First-principles data

ZrSHBr (R3m), 2D slab, layer number N = 1 by r²SCAN+D3(BJ)-ATM (remark: doubtful) -> surface electron affinity 4.57 eV
MnZnAg2O4 (P2/m), (11-1) facet, O-terminated, with O and Ag2ZnMn beneath, from the bulk band edges by r²SCAN+U -> surface electron affinity 4.64 eV